DFT results

Within DFT-r2SCAN, Sr2ZnTiS5 (Cmc21) is found to have a gap slope with pressure of -14.4 meV/GPa, a calculated gap slope with log volume of 0.76 eV, a calculated least direct gap slope with log volume of 0.66 eV and a hydrostatic bulk modulus of 52.7 GPa.